Simulation summary

When Heusler AlPd<sub>2</sub>Sc is calculated with PET-MAD-S 1.6 (machine-learned potential), the volume of the unit cell (16 atoms) is 255.0 Å³.
When AcN (actinium nitride) in No. 225 is calculated with r²SCAN, the volume of the unit cell is 169.6 Å³, the number of atoms in the cell is 8 and the volume per atom is 21.20 Å³.